DFT results

γ′-GaSe in No. 166
functional: an independent-particle absorption spectrum (r2SCAN+rVV10, shifted to HSE06's gap)
birefringence at 589 nm: 0.038
refractive index at 589 nm: 2.89
calculated height of the onset of absorption above the band gap: 0.24 eV
observed: GaSe (P-6m2): size of the birefringence = 0.34; GaSe (phase not stated): refractive index = 2.94 (at 589 nm)

MgGa2S4 in R-3m
functional: an independent-particle absorption spectrum (r2SCAN+rVV10, shifted to HSE06's gap)
birefringence at 589 nm: 0.094
refractive index at 589 nm: 2.41
calculated height of the onset of absorption above the band gap: 0.93 eV

NaSrHfSbO6 in F-43m
functional: an independent-particle absorption spectrum (r2SCAN, shifted to HSE06's gap)
birefringence at 589 nm: 0.000
refractive index at 589 nm: 1.90
calculated height of the onset of absorption above the band gap: 0.94 eV

F4NaO2Re in No. 113
functional: an independent-particle absorption spectrum (r2SCAN+rVV10, shifted to HSE06's gap)
birefringence at 589 nm: 0.025
refractive index at 589 nm: 1.75
calculated height of the onset of absorption above the band gap: 0.00 eV